Computed values

Calculations on BeSiN2 in Pmc21 with DFT-HSE06 yield a volume of the unit cell of 66.00 Å³ and a number of formula units Z of 2.
Calculations on trigonal ScInN2 in P3m1 with PET-MAD-S 1.6 (machine-learned potential) yield a conventional cell volume of 59.86 Å³ and a number of atoms in the cell of 4.
Calculations on orthorhombic Cs2PtP2 in Cmcm with DFT-r2SCAN yield a unit cell volume (Z = 4) of 646.6 Å³ and a volume per atom of 32.33 Å³.
With DFT-r2SCAN, we obtain for orthorhombic In2Ga3As2Sb3 in Imm2 a unit-cell volume of 574.3 Å³ and a number of formula units Z of 2.
With DFT-r2SCAN, we obtain for Ni3CuIn2 in P-6m2 a unit cell volume (6 atoms) of 93.83 Å³.
With DFT-PBEsol, we obtain for cubic NaSrCoH6 in F-43m a unit cell volume of 371.4 Å³, a number of formula units Z of 4 and a volume per atom of 10.32 Å³.
Calculations on tetragonal LiBaAuBiP in P4/nmm with DFT-PBE yield a unit cell volume (Z = 2) of 250.2 Å³.
With HSEsol, we obtain for cubic GeTe in F-43m a unit cell volume (8 atoms) of 293.4 Å³.
With DFT-r2SCAN, we obtain for orthorhombic InBr in Cmcm a cell volume of 260.5 Å³, a number of formula units Z of 4 and a volume per atom of 32.56 Å³.
With MACE-MPA-0 (machine-learned potential), we obtain for FeB-type ZrSi a cell volume of 140.8 Å³, a number of formula units Z of 4 and a volume per atom of 17.60 Å³.
With r2SCAN+rVV10, we obtain for orthorhombic Nd3InS6 in Pnnm a conventional cell volume of 912.4 Å³ and a number of formula units Z of 4.
Calculations on triclinic Cu2ZnZrSSe3 in P1 with DFT-PBEsol yield a volume of the conventional unit cell of 173.5 Å³, a number of formula units Z of 1 and a volume per atom of 21.69 Å³.
Calculations on Ba4BiAsO in I4mm with r2SCAN+rVV10 yield a volume of the unit cell of 491.3 Å³, a number of formula units Z of 2 and a volume per atom of 35.09 Å³.
With SevenNet-l3i5 (machine-learned potential), we obtain for orthorhombic V5Co in Cmmm a conventional cell volume (12 atoms) of 154.9 Å³.
With DFT-r2SCAN, we obtain for cubic TiNiSb in F-43m a unit-cell volume (12 atoms) of 207.5 Å³.
With HSEsol+SOC, we obtain for hexagonal CaZrB4 in P6/mmm a unit-cell volume of 65.79 Å³ and a number of atoms in the cell of 6.